C11H7ClN4O (P-1, #2); r²SCAN+rVV10; elastic modulus c44: 5.8 GPa; elastic modulus c55: 8.1 GPa; elastic modulus c66: 10.0 GPa; elastic modulus c14: -1.7 GPa; elastic modulus c15: -2.5 GPa; elastic modulus c16: 6.2 GPa